First-principles data

| formula | space group | system | theory | result |
|---|---|---|---|---|
| La2Pd5Cu5 | Cmmm | (011) surface | r2SCAN | surface energy per unit area 1.47 J m-2 |
| Cu$_{4}$Sn$_{2}$Se$_{3}$STe$_{2}$ | No. 1 | - | PBEsol | theoretical density 5.923 g/cm3; mean NN distance 2.389 Å; a-axis length 6.706 Å; b-axis length 6.981 Å; unit cell dimension c 6.998 Å; avg. NN distance at the Cu site (4 neighbors) 2.411 Å |
| YZnPO | P4/nmm | - | r2SCAN | ratio of bulk to shear moduli (K/G) 2.22; speed of sound (longitudinal) 5.25 km/s; transverse wave speed c$_{T}$ 2.79 km/s; Debye velocity 3.11 km/s; characteristic Debye temperature Θ 366 K; minimum lattice thermal conductivity 0.94 W m⁻¹ K⁻¹ |
| Ag$_{2}$MgSiSe$_{4}$ | No. 121 | - | r²SCAN with spin–orbit coupling | S (undoped, τ ∝ 1/DOS, 900 K) -672 uV/K |